DFT results

r2SCAN with HSE06 band edges run on RuTaSb (F-43m), substitutional selenium on the antimony site, in the growth that favours it most (remark: further charges may be stable) finished: formation energy (EF = Eg/2) = 1.19 eV
a learned potential, on a structure that the potential relaxed and DFT didn't run on Al3RhY2LaSi2 (Amm2) finished: volume after relaxation with a machine-learning interatomic potential instead of DFT = 19.88 A^3/atom, MLIP formation energy (MLIP-relaxed structure, no DFT relaxation) = -0.853 eV/atom, ML-potential decomposition energy (negative if stable, structure relaxed by the potential and not by DFT) = 18 meV atom⁻¹